PuCl4 (P2/c) was studied in r2SCAN+rVV10, where its energy above hull equals 79 meV/atom, its cohesive energy equals 3.86 eV/atom, its density equals 4.29 g/cm³ and its formation energy with spin-orbit coupling equals -2.100 eV/atom. Sc(SeO3)(OH) (P-1) was studied in r²SCAN, where its energy above hull equals 0.0 meV/atom, its cohesive energy equals 4.88 eV/atom and its density equals 3.55 g/cm³. Rb2(H6TeO6)(SO4) (P21/c) was studied in r²SCAN, where its energy above hull equals 0.0 meV/atom, its cohesive energy equals 3.85 eV/atom, its density equals 3.33 g/cm³ and its formation energy with spin-orbit coupling equals -1.392 eV/atom. K3PdF6 (P21/c) was studied in r²SCAN, where its energy above hull equals 8 meV/atom, its cohesive energy equals 3.66 eV/atom and its density equals 3.28 g/cm³. Cs4La3BiS8 (R-3m) was studied in r2SCAN+rVV10, where its energy above hull equals 2 meV/atom, its cohesive energy equals 4.56 eV/atom, its density equals 4.62 g/cm³ and its formation energy with spin-orbit coupling equals -1.857 eV/atom. Cs4GeSe4 (P42/nmc) was studied in r2SCAN+rVV10, where its energy above hull equals 16 meV/atom, its cohesive energy equals 3.21 eV/atom and its density equals 4.25 g/cm³. Within r²SCAN, Rb2PaNpO6 (P4/mmm) is found to have an energy above hull of 44 meV/atom, a cohesive energy of 6.06 eV/atom, a density of 7.45 g/cm³ and a formation energy with spin-orbit coupling of -3.148 eV/atom. cupric molybdate (P-1) was studied in r2SCAN+U, where its energy above hull equals 32 meV/atom and its density equals 5.14 g/cm³. Within r2SCAN+U+rVV10, LiMnCl4 (P-1) is found to have an energy above hull of 0.0 meV/atom and a density of 2.65 g/cm³. C5H22B11NSn (P-1) was studied in r2SCAN+rVV10, where its energy above hull equals 126 meV/atom, its cohesive energy equals 4.33 eV/atom, its density equals 1.58 g/cm³ and its formation energy with spin-orbit coupling equals -0.138 eV/atom. Within r2SCAN+rVV10, C22H12N2O2S (P-1) is found to have an energy above hull of 243 meV/atom, a cohesive energy of 5.57 eV/atom and a density of 1.61 g/cm³. Within r2SCAN+rVV10, C15H13N3O2S (P-1) is found to have an energy above hull of 269 meV/atom, a cohesive energy of 5.04 eV/atom and a density of 1.49 g/cm³.